crystal  symmetry  system  method  remark  result  measured
Mg3Ni2Al  Fd-3m  -  r2SCAN  -  phonon energy below which half of the resistivity at 77 K lies 19 meV  -
Nb4Rh3Ir  Pmmm  -  r2SCAN  -  permittivity at 633 nm (ε1) 5.6; permittivity at 633 nm (ε2) 33  -
MnFeRuSi  F-43m  -  r2SCAN  -  plasma frequency 3.01 eV; rms Fermi velocity 2.63 ×10⁵ m/s; resistivity times mean free path 16.2 ×10⁻¹⁶ Ω m²  -
scheelite-type lead molybdate  -  -  r2SCAN  -  formation energy -1.97 eV per atom  formation enthalpy = -1051.9 kJ/mol (wulfenite, 298.15 K)
MgRhSi3  Imm2  -  r2SCAN  -  field gradient Vzz (Mg) 1.62 ×10²¹ V/m²; field gradient's asymmetry (Mg) 0.41; quadrupole coupling size (Mg) 7.79 MHz; highest NQR line (Mg) 2.27 MHz; field gradient Vzz (Rh) -8.49 ×10²¹ V/m²; field gradient's asymmetry (Rh) 0.69  -
hexagonal Nb2GaC (0001) grown on rhombohedral Sr3P2O8 (0001)  -  -  r2SCAN+rVV10  -  shortest distance across 3.02 Å; interface dipole 2.44 eV  -
BaCaCdP2  Cmc2_1  -  r2SCAN+rVV10 shifted to the HSE06 gap  -  refractive index at long wavelengths 2.92; electronic permittivity 8.55; refractive index at 589 nm 3.51; birefringence at long wavelengths 0.117; birefringence at 589 nm 0.397; onset of direct absorption at 1 per μm 1.78 eV  -
Ba2Pd4SnGe3  P-4m2  -  r2SCAN  -  mean Bader basin volume (Ba) 24.7 Å³; mean Bader basin volume (Pd) 21.9 Å³; mean Bader basin volume (Sn) 22.2 Å³; mean Bader basin volume (Ge) 19.9 Å³  -
EuTa2O6  P4/mmm  -  r2SCAN  -  states at the Fermi level per eV per atom of its element (Eu 5d) 0.003; states at the Fermi level per eV per atom of its element (Eu 4f) 2.24; states at the Fermi level per eV per atom of its element (Ta 5d) 0.021; states at the Fermi level per eV per atom of its element (O 2p) 0.006  -
Bi2MgSnO6  P2_1/c  -  r2SCAN  -  distance to the next valence band 0.00 eV  -
a-Si0.9Sr0.1O1.9  -  -  r2SCAN+rVV10  a learned potential made the glass  Cahill-Pohl minimum thermal conductivity at 300 K 0.97 W/(m K); Cahill-Pohl minimum thermal conductivity at high temperature 1.1 W/(m K); longitudinal speed of sound 5.53 km/s; transverse speed of sound 3.26 km/s  -
RuO2  P42/mnm  -  r2SCAN  -  elastic constant C33 576.7 GPa; elastic constant C44 121.9 GPa; Poisson's ratio (Hill average) 0.337  -
Co0.73Ta0.17Cu0.1 amorphous alloy  -  -  r2SCAN  a learned potential made the glass  density 10.963 g/cm³; mean coordination 12.515; mean bond length 2.585 Å; formation energy 0.094 eV/atom  -
AgHg2GaS4  I-42m  La(Hg)  HSE06  -  transition level above valence band (+1/0) 1.19 eV; transition level below conduction band (+1/0) 0.00 eV  -
a-Ga–O (40 at.% Ga and 60 at.% O)  -  Cd(Ga), ⟨…⟩ over sites  HSE06  this method failed its lab check; a learned potential made the glass  transition level above valence band (0/-1) 1.24 eV; transition level below conduction band (0/-1) 2.51 eV  -
Zr4CoPd  I422  -  EAM (force field)  -  highest zone-centre vibration of the computed cell 256.7 cm⁻¹  -
Li3LaCe2S6  C2/m  -  r2SCAN  -  energy above hull 48 meV/atom; cohesive energy 4.92 eV/atom; density 3.83 g/cm³  -
Cu2MgSnTe4  I-42m  -  r2SCAN+rVV10  -  rms displacement at 298 K (Cu, c) 0.145 Å; rms displacement at 298 K (Cu, perpendicular to c) 0.140 Å; rms displacement at 298 K (Mg, c) 0.134 Å; rms displacement at 298 K (Mg, perpendicular to c) 0.133 Å; rms displacement at 298 K (Sn, c) 0.105 Å; rms displacement at 298 K (Sn, perpendicular to c) 0.117 Å  -
Sr2YAlO5  P21/c  -  r2SCAN  -  net magnetic moment 0.00 μB per atom  -
Na2O  Fm-3m  -  r2SCAN  -  electronic permittivity 2.85; ionic permittivity 3.61; refractive index 1.69; birefringence 0.000; reflectance below the gap 0.066; electronic polarisability 3.78 Å³ per formula unit  -
TlCuHfS3  Cmcm  -  r2SCAN  -  electron Frohlich coupling 1.87; electron polaron binding 48 meV; electron polaron mass 1.0 m_e; hole Frohlich coupling 2.12; hole polaron binding 53 meV; hole polaron mass 1.4 m_e  -
Ca8Pt2Sn  C2/m  -  r2SCAN  -  interband ε2 (0.5 eV) 35; interband ε2 (0.75 eV) 36; interband ε2 (1 eV) 28; interband ε2 (1.25 eV) 26; interband ε2 (1.5 eV) 19; interband ε2 (2 eV) 13  -
HfNb3V8  P3m1  -  r2SCAN  -  nearest neighbours (V–V) 2.50 Å; nearest neighbours (Nb–V) 2.88 Å; nearest neighbours (Hf–V) 2.95 Å  -
ThCr2Si2-type LaCo2Si2  -  -  r2SCAN  -  bulk modulus 110 GPa  -